Computed values

- HfMnBr6 (space group P-31c), temperature: 300 K: r2SCAN+U+rVV10 median speed (heat carriers along the worst direction) 1.1 km/s, median lifetime (heat carriers along the worst direction) 17 ps
- PdMnLa4N4 (space group Cmmm): SevenNet-0 (machine-learned potential) (remark: without LO-TO splitting) top optical phonon 481 cm⁻¹